Simulation summary

formula & space group & functional & net moment [μB/atom] \\
\hline
monoclinic Li$_3$CrV$_4$O$_8$ & C2/m & r2SCAN+U & 0.19 \\
orthorhombic chromium(III) fluoride (CrF$_3$) & Cmcm & r2SCAN+U & 0.00 \\